DFT results

According to PBEsol+DMFT, NaBVO₄ in I4̄ has a largest lasting magnetic moment of any d shell in the paramagnetic regime of 0.973 Bohr magnetons and a highest instantaneous on-site magnetic moment of the d electrons of 1.554 Bohr magnetons.

At the PBEsol+DMFT level, TaNbC2 in P-6m2 shows a largest lasting magnetic moment of any d shell in the paramagnetic regime of 0.051 Bohr magnetons, a highest instantaneous on-site magnetic moment of the d electrons of 1.655 Bohr magnetons and an effective mass enhancement of 1.028.